Simulation summary

We ran r2SCAN on monoclinic Ir2VTaSi2 [Pm] and found that its calculated minimum direct band gap is 0.63 eV and its calculated SOC-corrected band gap is 0.48 eV.